Computed values

LDA gives ScRhCu2 (I4/mmm) a volume of the unit cell (8 atoms) of 105.6 Å³.

PET-OMat-S (machine-learned potential) gives C2 Co1 Ni1 O6 (R3̄) a conventional cell volume (hexagonal axes) of 285.5 Å³, a number of atoms in the cell of 30 and a volume per atom of 9.517 Å³.

PET-OMat-S (machine-learned potential) gives Ni2 P2 Zr1 (I4/mmm) a cell volume V (Z = 2) of 130.8 Å³.

HSE06+D3 predicts that In16 S48 Sc15 Ti1 (P1) has a volume of the conventional unit cell (80 atoms) of 1779 Å³.